DFT results

r2SCAN+U run on Sr2TiNbO6 in P4/mmm, no. 123 finished: volume of the unit cell (10 atoms) = 126.0 Å³, volume per atom = 12.60 Å³
DFT (PBEsol) run on GaRhF6 in R-3, no. 148 finished: volume of the unit cell (hexagonal axes, 24 atoms) = 280.8 Å³, volume per atom = 11.70 Å³
DFT (r2SCAN) run on Cd2AuAlS4 in Fmm2, no. 42 finished: volume of the unit cell (32 atoms) = 749.8 Å³
PET-OMAD-S (machine-learned potential) run on HfNbO4 in Pmmn, no. 59 finished: volume of the unit cell = 126.6 Å³, number of formula units Z = 2